Simulation summary

| crystal | symmetry | method | result |
|---|---|---|---|
| In₃Ga₃Sn | P6₃/m, hexagonal | DFT (r2SCAN) | interband ε2 (3 eV) 4.5; interband ε2 (5 eV) 1.3 |
| Sc₆FeCo | I4/mmm, tetragonal | DFT (r2SCAN) | interband ε2 (0.5 eV) 30; interband ε2 (0.75 eV) 38; interband ε2 (1 eV) 37; interband ε2 (1.25 eV) 25; interband ε2 (1.5 eV) 21; interband ε2 (2 eV) 13 |
| Y₆GeSe₅ | C2/m, monoclinic | DFT (r2SCAN) | interband ε2 (3 eV) 4.9; interband ε2 (5 eV) 6.5 |
| LaY2SnC | P4/mmm | DFT (r2SCAN) | interband ε2 (0.5 eV) 2.0; interband ε2 (0.75 eV) 12; interband ε2 (1 eV) 20; interband ε2 (1.25 eV) 21; interband ε2 (1.5 eV) 17; interband ε2 (2 eV) 12 |
| Zr₄Cu₂In₅ | P2/m, monoclinic | DFT (r2SCAN) | interband ε2 (3 eV) 15; interband ε2 (5 eV) 12 |
| WPt₂Ge₃ | Pmc2₁, orthorhombic | DFT (r2SCAN) | interband ε2 (0.5 eV) 20; interband ε2 (0.75 eV) 13; interband ε2 (1 eV) 12; interband ε2 (1.25 eV) 16; interband ε2 (1.5 eV) 21; interband ε2 (2 eV) 21 |
| SrMgCu | C2/m, monoclinic | DFT (r2SCAN) | interband ε2 (0.5 eV) 84; interband ε2 (0.75 eV) 50; interband ε2 (1 eV) 27; interband ε2 (1.25 eV) 18; interband ε2 (1.5 eV) 12; interband ε2 (2 eV) 8.4 |
| MnCo₂ZnN | P4/mmm, tetragonal | DFT (r2SCAN) | interband ε2 (3 eV) 13; interband ε2 (5 eV) 9.2 |